First-principles data

Compound; Space group; Functional; Result
antiperovskite Sr3SnO; Pm-3m; HSE; unit-cell volume (Z = 1) 137.0 Å³
TiSc2B6; R-3m; GGA-PBE; "unit-cell volume (hexagonal axes) 257.2 Å³; number of formula units Z 3"
Nb2Eu3CaO9; P-3m1; r²SCAN; "unit cell volume (Z = 1) 213.3 Å³; volume per atom 14.22 Å³"
WCa2TeO8; I-4; r²SCAN; cell volume V (24 atoms) 314.7 Å³
Ca2Pd3Al4Si; P-4m2; r²SCAN; "conventional cell volume 187.4 Å³; number of formula units Z 1"
AuCu2Pt9; P4/mmm; r²SCAN; "cell volume 178.4 Å³; number of formula units Z 1"
hexagonal TiB2; -; GGA-PBEsol; "unit-cell volume (Z = 1) 25.13 Å³; volume per atom 8.375 Å³"
Ag5Ir; Cmmm; PET-OMat-S (machine-learned potential); "volume of the unit cell 205.2 Å³; number of atoms in the cell 12; volume per atom 17.10 Å³"
chalcopyrite CuBSe2; I-42d; HSEsol; cell volume (Z = 4) 264.0 Å³
Al2Cr3NbC2; P3m1; r²SCAN; cell volume (8 atoms) 94.77 Å³
cuprite Cu2O; -; PET-MAD-S 1.6 (machine-learned potential); "unit cell volume 76.30 Å³; number of formula units Z 2"
Al2Ga2InSb5; R3m; PET-OMat-S (machine-learned potential); "unit-cell volume (hexagonal axes) 941.1 Å³; number of formula units Z 3"